DFT results

Q: What does r²SCAN give for the strontium titanium oxide Sr2TiO4 (No. 14)?
A: The electron density of states mass is 1.5 m_e, the effective density of conduction states at 300 K is 4.4e+19 per cm³, the distance to the next conduction band is 0.01 eV, the hole mass is 5.9 m_e, the hole density of states mass is 6.8 m_e and the effective density of valence states at 300 K is 4.4e+20 per cm³.

Task: estimate the r²SCAN result for a neutral tin monovacancy in intermetallic La2Au3Ga4Sn (No. 115) (Sn-rich conditions).
Answer: unrelaxed formation energy 1.24 eV

Task: estimate the r²SCAN result for CaRhIrGa2 (I-4m2).
Answer: electrons per atom (filled shells, Rh 4d) 8.5, band centre from the Fermi level (filled shells, Rh 4d) -2.34 eV, electrons per atom (filled shells, Ir 5d) 8.2, band centre from the Fermi level (filled shells, Ir 5d) -2.56 eV, electrons per atom (filled shells, Ga 4s) 1.2 and band centre from the Fermi level (filled shells, Ga 4s) -7.04 eV

Task: estimate the r2SCAN+SOC result for C6H8Br2O2S (No. 2).
Answer: valence spin splitting 0.00 meV, valence spin splitting coefficient α 0.00 eV Å, conduction spin splitting 0.00 meV and conduction spin splitting coefficient α 0.00 eV Å

Task: estimate the PBEsol result for Ru2Bi2O7 pyrochlore.
Answer: volume 12.2 Å³ per atom

Q: What does r²SCAN give for the molybdenum ruthenium boride Mo2RuB2 (No. 58)?
A: The resistivity times mean free path along worst axis is 20.9 ×10⁻¹⁶ Ω m².

Task: estimate the r²SCAN result for intermetallic WCo2Ir (No. 40).
Answer: states at the Fermi level per eV per atom of its element (W 5d) 0.44, states at the Fermi level per eV per atom of its element (Co 3d) 0.64 and states at the Fermi level per eV per atom of its element (Ir 5d) 0.45

Task: estimate the PET-MAD-S 1.6 (machine-learned potential) result for intermetallic BaZnGa3 (No. 119).
Answer: bulk modulus 49 GPa